DFT results

r2SCAN+rVV10 predicts that chalcopyrite InAgSe2 in No. 122 has a conventional cell volume (16 atoms) of 441.6 Å³. revPBE+D3(BJ) predicts that ordered In0.2Ga0.8P in No. 119 has a volume of the conventional unit cell of 418.4 Å³, a number of atoms in the cell of 20 and a volume per atom of 20.92 Å³. PBE+D3(BJ) predicts that α-TiCl3 in R-3 has a unit cell volume (hexagonal axes, 24 atoms) of 533.2 Å³. DFT-PBEsol gives OsRe4TiN2 in No. 187 a cell volume V (8 atoms) of 95.44 Å³ and a volume per atom of 11.93 Å³. DFT (LDA) predicts that Ba2Al2Se5 in P-3m1 has a unit cell volume of 261.9 Å³, a number of atoms in the cell of 9 and a volume per atom of 29.10 Å³. DFT (LDA) gives AlPtMg2 in No. 194 a unit cell volume (Z = 2) of 137.3 Å³. r2SCAN+SOC predicts that Sn2Ga4TeS in No. 82 has a volume of the unit cell of 438.3 Å³ and a number of formula units Z of 2. PET-MAD-S 1.6 (machine-learned potential) predicts that B2 PdTi has a unit cell volume (2 atoms) of 31.48 Å³ and a volume per atom of 15.74 Å³.